Calculated properties

r²SCAN gives Zr₄MnZn₃ intermetallic (#123) a J_s of 0.14 T and a Fermi-level spin polarization of -20 %. r²SCAN predicts that HfTa₂Ru₃ intermetallic (#65) has a J_s of 0.11 T and a Fermi-level spin polarization of 62 %. r²SCAN gives NbCoIrGa intermetallic (#216) a J_s of 0.40 T. r²SCAN predicts that FePt₁₂In₃ intermetallic (#123) has a J_s of 0.24 T and a Fermi-level spin polarization of 0.0 %. r²SCAN predicts that CaLa₁₂Ni₆ intermetallic (#204) has a J_s of 0.034 T and a Fermi-level spin polarization of 4 %. r²SCAN gives LaEu₃Si₄ (lanthanum europium silicide) (#25) a J_s of 1.29 T and a Fermi-level spin polarization of 72 %. r²SCAN gives CaPb₂RuO₆ (calcium lead ruthenium oxide) (#148) a J_s of 0.17 T and a Fermi-level spin polarization of 100 %. r²SCAN predicts that NbNi4Pd (F-43m) has a J_s of 0.14 T and a Fermi-level spin polarization of -16 %. r2SCAN+rVV10 gives CrSeS (R3m) a J_s of 0.44 T and a Fermi-level spin polarization of 63 %. r²SCAN predicts that CaLa₃Sn₂ intermetallic (#72) has a J_s of 0.17 T and a Fermi-level spin polarization of 69 %. r²SCAN gives LaCoAsN (#129) a J_s of 0.11 T and a Fermi-level spin polarization of 18 %. r2SCAN+rVV10 predicts that CoGeS₄ (#1) has a J_s of 0.00 T and a magnetic energy difference ΔE = E_other − E_FM (lowest-energy other order) of -5 meV per magnetic atom. r2SCAN+U gives K₄Na₂Fe(HF₂)₃F₆ (#3) a J_s of 0.20 T. r²SCAN gives aragonite-type EuCO₃ a J_s of 1.27 T. r²SCAN gives SrCu₃Rh₄O₁₂ (strontium copper rhodium oxide) (#204) a J_s of 0.057 T and a Fermi-level spin polarization of -90 %. r²SCAN gives Ni₂RhZn intermetallic (#65) a J_s of 0.23 T and a Fermi-level spin polarization of -27 %.